- HfTiS₄ (Imma): PET-OMAD-S (machine-learned potential) cell volume 486.9 Å³, number of formula units Z 4
- Y3Ni2PdAl3 (P-62m): r²SCAN unit cell volume (Z = 1) 168.6 Å³, volume per atom 18.73 Å³